| formula | symmetry | method | result |
|---|---|---|---|
| BiCs<sub>2</sub>F<sub>6</sub>K | Fm-3m, cubic | r2SCAN+rVV10 | volume of the conventional unit cell (Z = 4) 860.0 Å³; volume per atom 21.50 Å³ |
| BaGePd<sub>2</sub> | R-3m, rhombohedral | GGA-PBEsol | unit cell volume (hexagonal axes) 272.8 Å³; number of formula units Z 3 |
| pyrite-type PtSb<sub>2</sub> | Pa-3, cubic | GGA-PBE | unit cell volume 281.1 Å³; number of formula units Z 4 |
| AlBa<sub>2</sub>O<sub>6</sub>W | Fm-3m, cubic | optPBE-vdW | conventional cell volume (Z = 4) 512.1 Å³; volume per atom 12.80 Å³ |
| 4H-SZn | - | Stillinger-Weber (force field) | conventional cell volume (Z = 4) 158.0 Å³ |
| Ta | Im-3m, cubic | GGA-PBE | conventional cell volume (2 atoms) 36.33 Å³ |
| Zr2Cu2In | P42/mnm | r2SCAN meta-GGA | unit cell volume (Z = 4) 356.8 Å³ |
| FeGa<sub>8</sub>Sc<sub>2</sub> | P4/mmm, tetragonal | r2SCAN meta-GGA | unit cell volume (11 atoms) 180.3 Å³ |
| Rb2CO3 | P21/c | r2SCAN+rVV10 | unit cell volume 413.0 Å³; number of atoms in the cell 24; volume per atom 17.21 Å³ |
| CuGaAsBr | R3m | GGA-PBE | unit cell volume (hexagonal axes, 12 atoms) 292.0 Å³ |
| Al<sub>5</sub>As<sub>2</sub>Sb<sub>3</sub> | R-3m, rhombohedral | PET-OMAD-S (machine-learned potential) | unit cell volume (hexagonal axes) 626.5 Å³; number of formula units Z 3; volume per atom 20.88 Å³ |
| AlBrFI | R3m, rhombohedral | SevenNet-l3i5+D3(BJ) (machine-learned potential) | unit cell volume (hexagonal axes, 12 atoms) 262.7 Å³ |
| HfO<sub>4</sub>Sn | P2<sub>1</sub>/c, monoclinic | r2SCAN meta-GGA | volume of the conventional unit cell 147.6 Å³; number of formula units Z 2 |
| Dion–Jacobson NdO<sub>7</sub>RbTa<sub>2</sub> | P4/mmm, tetragonal | r2SCAN meta-GGA | unit cell volume 167.0 Å³; number of formula units Z 1 |
| HN<sub>3</sub>NaZr<sub>3</sub> | Pm-3m, cubic | r2SCAN meta-GGA | unit-cell volume (8 atoms) 95.20 Å³ |
| Ge<sub>3</sub>Ni<sub>5</sub>Pd | Amm2, orthorhombic | MACE-MPA-0 (machine-learned potential) | volume of the conventional unit cell 226.1 Å³; number of formula units Z 2 |